Computed values

Crystal	Symmetry	Theory	Volume-normalised absorption cross-section of a small spherical particle in water over 400–700 nm [μm²/μm³]	Volume-normalised absorption cross-section of a small spherical particle in water over 700–1350 nm [μm²/μm³]
tetragonal Fe2Co3	I4/mmm	DFT-r2SCAN	14	6.0
KPt5Ge2	Immm	DFT-r2SCAN	16	5.1
monoclinic BaAu2As2	P2_1/m	DFT-r2SCAN	18	8.9
Ru3Ge7	Im-3m	DFT-r2SCAN	9.2	7.2
MgRhP	Pnma	DFT-r2SCAN	18	6.3
orthorhombic ScTe5	Cmcm	r2SCAN+rVV10	23	3.6
orthorhombic Sc2HfPd5	Pbam	DFT-r2SCAN	20	6.6
tetragonal CsCo2As2	I4/mmm	DFT-r2SCAN	18	5.8
tetragonal KNa2Hg4	I4/mmm	DFT-r2SCAN	24	11
tetragonal CrMnIr6	P4/mmm	DFT-r2SCAN	6.9	3.3
tetragonal BaGaAl	P4/nmm	DFT-r2SCAN	12	3.7
rhombohedral CaPdPt2	R-3m	DFT-r2SCAN	19	4.1